Simulation summary

K2AgNbO4 (Amm2)
functional: r²SCAN
cell volume V: 540.2 Å³
number of atoms in the cell: 32

Na3AgBr3I (Cm)
functional: r²SCAN
cell volume V (16 atoms): 569.2 Å³

Ga2AsN (Cm)
functional: SOGGA
cell volume V: 383.5 Å³
number of atoms in the cell: 24

Sn2GeSi (R3m)
functional: PET-OMat-S (machine-learned potential)
cell volume V (hexagonal axes): 348.1 Å³
number of formula units Z: 3

ZrPb4Ge5 (I-4)
functional: PBEsol
cell volume V: 620.4 Å³
number of formula units Z: 2

La4In3GaO12 (P-1)
functional: SevenNet-l3i5 (machine-learned potential)
cell volume V: 279.0 Å³
number of formula units Z: 1

Al4AsP3 (P-43m)
functional: GFN1-xTB (tight binding)
cell volume V: 171.3 Å³
number of formula units Z: 1
volume per atom: 21.41 Å³

TaH2 (Fm-3m)
functional: CHGNet 0.3.0 (machine-learned potential)
cell volume V (12 atoms): 93.95 Å³